DFT results

Task: estimate the r2SCAN result for full-Heusler Pd$_2$SnY (remark: doubtful: differences from other cells or methods may come from unequal k-meshes, smearings or other settings).
Answer: lowest optical-branch frequency at the BZ center (negative for an imaginary mode) 60.22 cm-1

Q: What does r²SCAN+D3(BJ) give for Cl$_3$INV in P$\bar{1}$?
A: The lowest optical-branch frequency at the BZ center (negative for an imaginary mode) is 45.29 cm-1.

Q: What does PBEsol give for Al$_3$N$_4$Sc in R3m ((0001) in-plane biaxial strain of +1.5%)?
A: The lowest optical-branch frequency at the BZ center (negative for an imaginary mode) is 102.0 cm-1, the mean high-frequency relative permittivity is 5.428, the orientationally averaged refractive index in the long-wavelength limit is 2.330 and the n$_e$ − n$_o$ is -0.059.

Task: estimate the PBEsol result for O$_6$Pb$_3$Sn in R$\bar{3}$ (at 6 gigapascals).
Answer: lowest optical-branch frequency at the BZ center (negative for an imaginary mode) 55.67 cm-1

Task: estimate the PBEsol result for CaMgS$_3$Sr in C2/c (lattice parameters set to SrCaMgSe$_3$ values).
Answer: lowest optical-branch frequency at the BZ center (negative for an imaginary mode) -124.0 cm-1

Task: estimate the PBEsol result for Mo$_3$Ta in Immm (sheared by +4.5% between the [010] and [001] axes).
Answer: lowest optical-branch frequency at the BZ center (negative for an imaginary mode) 164.8 cm-1

Task: estimate the EAM (force field) result for Ti in P6/mmm.
Answer: lowest optical-branch frequency at the BZ center (negative for an imaginary mode) -91.59 cm-1

Task: estimate the PBEsol result for AgSc$_2$Zn in Cmcm.
Answer: lowest optical-branch frequency at the BZ center (negative for an imaginary mode) 28.88 cm-1, electron-phonon coupling parameter 0.443 and electron MFP at room temperature 3.809 nm

Q: What does r2SCAN give for BeCd3S4 in I-42m?
A: The lowest optical-branch frequency at the BZ center (negative for an imaginary mode) is 62.92 cm-1, the mean high-frequency relative permittivity is 5.434, the orientationally averaged refractive index in the long-wavelength limit is 2.331 and the n$_e$ − n$_o$ is -0.020.

Q: What does PET-OMat-S+D3(BJ) (machine-learned potential) give for InLi$_2$NaP$_2$ in P$\bar{3}$m1?
A: The lowest optical-branch frequency at the BZ center (negative for an imaginary mode) is -102.6 cm-1.

Task: estimate the HSE06 result for LaRh2B2C in I4/mmm (on the lattice of LaRh2B2N).
Answer: lowest optical-branch frequency at the BZ center (negative for an imaginary mode) 119.6 cm-1

Q: What does r2SCAN give for F$_6$InNaSr in P312 (at 5 gigapascals)?
A: The lowest optical-branch frequency at the BZ center (negative for an imaginary mode) is -39.35 cm-1, the mean high-frequency relative permittivity is 2.071, the orientationally averaged refractive index in the long-wavelength limit is 1.439 and the n$_e$ − n$_o$ is -0.013.

Q: What does LDA give for CdSeSnTe in P4mm?
A: The lowest optical-branch frequency at the BZ center (negative for an imaginary mode) is 26.21 cm-1.

Q: What does r2SCAN give for As$_2$Mg in I4$_1$22 (sheared by +1.8% between the [110] and [001] axes)?
A: The lowest optical-branch frequency at the BZ center (negative for an imaginary mode) is 84.80 cm-1, the isotropic average of the lattice thermal conductivity tensor at room temperature is 6.958 W/m-K, the κ$_L$ perpendicular to c at room temperature is 5.964 W/m-K, the c-axis lattice thermal conductivity at room temperature is 8.946 W/m-K and the orientation-averaged phonon thermal conductivity at room temperature for isotopically pure material is 7.021 W/m-K.

Q: What does PBEsol give for Rh$_2$RuTa in P4/mmm?
A: The lowest optical-branch frequency at the BZ center (negative for an imaginary mode) is 135.1 cm-1, the basal-plane resistivity due to electron-phonon scattering at room temperature is 11.45 μΩ·cm, the phonon contribution to the c-axis resistivity at room temperature is 9.402 μΩ·cm, the electron-phonon coupling parameter is 0.414 and the electron MFP at room temperature is 8.680 nm.

Q: What does PET-OMat-S (machine-learned potential) give for CuO$_2$Tl in R$\bar{3}$m?
A: The lowest optical-branch frequency at the BZ center (negative for an imaginary mode) is 114.9 cm-1.

Q: What does HSE12 give for CuNNi$_3$ in Pm$\bar{3}$m?
A: The lowest optical-branch frequency at the BZ center (negative for an imaginary mode) is 46.24 cm-1.

Q: What does r2SCAN give for Ca$_2$CdO$_6$Se in R$\bar{3}$?
A: The lowest optical-branch frequency at the BZ center (negative for an imaginary mode) is 127.4 cm-1, the mean high-frequency relative permittivity is 4.092, the orientationally averaged refractive index in the long-wavelength limit is 2.023 and the n$_e$ − n$_o$ is -0.026.

Q: What does HSE06 give for calcium zinc oxysulfide in P6$_3$mc?
A: The lowest optical-branch frequency at the BZ center (negative for an imaginary mode) is 68.15 cm-1.

Q: What does r2SCAN give for high-temperature hexagonal barium monoaluminate (sheared by +1.8% between the [1$\bar{1}$00] and [0001] axes)?
A: The lowest optical-branch frequency at the BZ center (negative for an imaginary mode) is 60.13 cm-1, the mean high-frequency relative permittivity is 2.855 and the orientationally averaged refractive index in the long-wavelength limit is 1.690.
As measured, unstrained BaAl2O4 (P63) has a refractive index of 1.683 (at 589 nm).

Task: estimate the PBEsol result for InGa5As3Sb3 in P3m1 (+1.6% biaxial strain in the (0001) plane).
Answer: lowest optical-branch frequency at the BZ center (negative for an imaginary mode) 30.02 cm-1

Q: What does HSE06 give for Al$_4$LaY in F$\bar{4}$3m?
A: The lowest optical-branch frequency at the BZ center (negative for an imaginary mode) is 139.3 cm-1.

Task: estimate the r2SCAN result for Br$_4$Cu$_2$Zn in P$\bar{4}$2m (at 1.5 gigapascals).
Answer: lowest optical-branch frequency at the BZ center (negative for an imaginary mode) 44.34 cm-1

Q: What does rigid-ion Morse (force field) give for Zn2SiO4-III in Pnma (+1.5% shear strain between [001] and [010])?
A: The lowest optical-branch frequency at the BZ center (negative for an imaginary mode) is 70.12 cm-1.

Task: estimate the PET-OMat-S (machine-learned potential) result for As$_3$PRh$_4$V$_4$ in Pm.
Answer: lowest optical-branch frequency at the BZ center (negative for an imaginary mode) 91.27 cm-1

Task: estimate the r2SCAN result for BaCaGe$_6$Ir$_2$ in Amm2 (at 3 gigapascals).
Answer: lowest optical-branch frequency at the BZ center (negative for an imaginary mode) 80.14 cm-1

Q: What does rVV10 give for GeS$_2$Se$_4$Sn$_2$ in P3m1?
A: The lowest optical-branch frequency at the BZ center (negative for an imaginary mode) is 19.98 cm-1.

Task: estimate the MACE-MPA-0 (machine-learned potential) result for Al$_4$Co$_5$Ge in P4/mmm (uniaxially strained by +1% along [001]).
Answer: lowest optical-branch frequency at the BZ center (negative for an imaginary mode) 91.81 cm-1

Q: What does PET-MAD-S 1.6 (machine-learned potential) give for chalcopyrite zinc tin nitride ((001) in-plane biaxial strain of -0.5%)?
A: The lowest optical-branch frequency at the BZ center (negative for an imaginary mode) is 144.7 cm-1.

Q: What does r2SCAN give for AlAsHNa in P6$_3$mc (at 3 gigapascals)?
A: The lowest optical-branch frequency at the BZ center (negative for an imaginary mode) is 71.24 cm-1, the mean high-frequency relative permittivity is 5.851, the orientationally averaged refractive index in the long-wavelength limit is 2.419 and the n$_e$ − n$_o$ is -0.421.

Task: estimate the MACE-MPA-0 (machine-learned potential) result for Hf$_5$Sb$_4$ in I4/m.
Answer: lowest optical-branch frequency at the BZ center (negative for an imaginary mode) 52.38 cm-1

Q: What does HSE06 give for CoRhScSi$_2$ in I$\bar{4}$m2?
A: The lowest optical-branch frequency at the BZ center (negative for an imaginary mode) is 169.2 cm-1.